Within HSE06, F incorporated on the O site in amorphous indium-gallium-zinc-oxygen (14.3 at.% In, 14.3 at.% Ga, 14.3 at.% Zn and 57.1 at.% O) (mean of the individual site values) (remark: this method failed its lab check; a learned potential made the glass; only 1 of 6 sites gave a value) is found to have a charge-state transition level (+1/0) referenced to the VBM of 3.24 eV, a donor ionization energy (+1/0) of -0.46 eV, an acceptor ionization energy (0/−1) of 3.30 eV and a charge-state transition level (0/−1) under the CBM of -0.51 eV. Sn substituting for V in Ta6VRu in I4/mmm (1 in 4) was studied in PET-OMat-S (machine-learned potential), where its substitutional energy equals 1.1 eV. ThNI in P4/nmm (at a temperature of 300 K) was studied in r2SCAN+rVV10, where its a-axis lattice thermal conductivity of a single 100 nm grain equals 8.8 W/m·K, its intragrain lattice thermal conductivity along b for a grain size of 100 nm equals 8.8 W/m·K and its single-grain lattice thermal conductivity κ_l (c axis, 100 nm grain) equals 0.74 W/m·K. CsZnH3 in P21/c was studied in r2SCAN shifted to the HSE06 gap, where its RI (long-wavelength limit) equals 1.71, its ε_∞ equals 2.91, its RI at 589 nm equals 1.75, its long-wavelength refractive-index anisotropy equals 0.013, its 589 nm birefringence equals 0.018 and its Abbe number V_d equals 25. Within r2SCAN, ScNbFe4 in F-43m is found to have an atomic volume of 14 Å3/atom. P substituting for S (next to 3 Mo) in WMoSTe3 in P3m1 (1 in 6) was studied in HSE06, where its calculated HOMO-LUMO energy gap ΔE_HL equals 0.000 eV. Within r2SCAN, BaHgF4 in C2/c is found to have an EFG tensor eigenvalue V_zz for Ba of 1.19 ×10²¹ V/m², a Ba-site field-gradient asymmetry parameter of 0.08, a size of the Ba NMR quadrupolar coupling C_Q of 6.79 MHz and a highest nuclear quadrupole resonance frequency of barium of 3.40 MHz. Within r2SCAN+SOC, BaCaMgBi2 in Cmc21 (remark: The undoped crystal's own electrons and holes change the coefficient by 10 μV/K or more up to 10¹⁸ per cm³ at 300 K, up to 10¹⁹ at 600 K and up to 10²⁰ at 900 K, and the second set's often at heavier doping and lower temperature too. Those values, of which some even have their sign reversed, hang on the gap, and on giving electrons and holes the same relaxation time. r2SCAN usually makes a gap too narrow. HSE06 gives these bands a gap of 0.11 eV) is found to have a ratio of a-axis electrical conductivity to relaxation time at 300 K without doping of 0.26 ×10¹⁸ per Ω m s, a ratio of a-axis electrical conductivity to relaxation time at 600 K without doping of 1.4 ×10¹⁸ per Ω m s, a ratio of a-axis electrical conductivity to relaxation time at 900 K without doping of 3.4 ×10¹⁸ per Ω m s, an intrinsic σ/τ along b at 300 K of 0.11 ×10¹⁸ per Ω m s, an intrinsic σ/τ along b at 600 K of 0.54 ×10¹⁸ per Ω m s and an intrinsic σ/τ along b at 900 K of 1.2 ×10¹⁸ per Ω m s.